MoVNb4 (P-3m1) by r2SCAN meta-GGA → width of the hyperbolic region 0.00 eV, mean interband ε″ (800–2500 nm) 42
In3Cu7Y2 (P2/m) by r2SCAN meta-GGA → width of the hyperbolic region 0.00 eV, mean interband ε″ (800–2500 nm) 36
CuNb5 (P4/mmm) by r2SCAN meta-GGA → width of the hyperbolic region 0.00 eV, mean interband ε″ (800–2500 nm) 58
In3Cu2Ca (P6/mmm) by r2SCAN meta-GGA → width of the hyperbolic region 0.00 eV, mean interband ε″ (800–2500 nm) 33
ordered Ba0.5Ca0.5Zn2 (Immm) by r2SCAN meta-GGA → width of the hyperbolic region 0.00 eV, mean interband ε″ (800–2500 nm) 37
LaCu10In (Pmmm) by r2SCAN meta-GGA → width of the hyperbolic region 0.00 eV, mean interband ε″ (800–2500 nm) 54
SbTe3 (Pmmm) by r²SCAN+rVV10 → width of the hyperbolic region 0.01 eV, mean interband ε″ (800–2500 nm) 50
AlPd2La2 (P4/mbm) by r2SCAN meta-GGA → width of the hyperbolic region 0.00 eV, mean interband ε″ (800–2500 nm) 39
HfNb (Imma) by r2SCAN meta-GGA → width of the hyperbolic region 0.00 eV, mean interband ε″ (800–2500 nm) 49
Ag2Pd2Ca3 (Cmmm) by r2SCAN meta-GGA → width of the hyperbolic region 0.00 eV, mean interband ε″ (800–2500 nm) 15
Zn10Ni2Y (Fmmm) by r2SCAN meta-GGA → width of the hyperbolic region 0.00 eV, mean interband ε″ (800–2500 nm) 50
Pt2ErSi2 (I4/mmm) by r2SCAN meta-GGA → width of the hyperbolic region 0.00 eV, mean interband ε″ (800–2500 nm) 30
SnNb3O6 (P63/mcm) by r2SCAN meta-GGA → width of the hyperbolic region 0.46 eV, mean interband ε″ (800–2500 nm) 0.61
Zn2Ag4Ba3 (C2/m) by r2SCAN meta-GGA → width of the hyperbolic region 0.00 eV, mean interband ε″ (800–2500 nm) 28
Mg5Zn6Al (Immm) by r2SCAN meta-GGA → width of the hyperbolic region 0.00 eV, mean interband ε″ (800–2500 nm) 71
Bi6AuPd (R-3) by r²SCAN+rVV10 → width of the hyperbolic region 0.00 eV, mean interband ε″ (800–2500 nm) 78
NbTiGe (P-62m) by r2SCAN meta-GGA → width of the hyperbolic region 0.00 eV, mean interband ε″ (800–2500 nm) 39
ZnAu2CuMg2Sc2 (P-4m2) by r2SCAN meta-GGA → width of the hyperbolic region 0.00 eV, mean interband ε″ (800–2500 nm) 35
AlPd6Sb2 (P-62m) by r2SCAN meta-GGA → width of the hyperbolic region 0.00 eV, mean interband ε″ (800–2500 nm) 35
ZrCuGa5 (P4/mmm) by r2SCAN meta-GGA → width of the hyperbolic region 0.00 eV, mean interband ε″ (800–2500 nm) 49
Al5Ni2Ti4 (P2/m) by r2SCAN meta-GGA → width of the hyperbolic region 0.00 eV, mean interband ε″ (800–2500 nm) 44
CuFe3 (Cmmm) by r2SCAN meta-GGA → width of the hyperbolic region 0.00 eV, mean interband ε″ (800–2500 nm) 29
RhSc2Si3 (Cm) by r2SCAN meta-GGA → width of the hyperbolic region 0.00 eV, mean interband ε″ (800–2500 nm) 46